Y3Au8Al3 [C2/m] by r2SCAN → unscreened free-electron (Drude) plasma energy 3.86 eV, minimum principal-axis bare plasma energy ħω_p,min 3.21 eV, energy of the lowest plasmon mode 12.00 eV, plasmonic figure of merit −ε′/ε″ at 633 nm 0.72, total solar absorptance of an opaque surface 34 %, visible transmittance T_vis at a film thickness of 10 nm 31 %